Simulation summary

We ran BLYP on Cd4Te3Se (P-43m, no. 215) and found that its volume of the unit cell is 288.5 Å³, its number of formula units Z is 1 and its volume per atom is 36.07 Å³.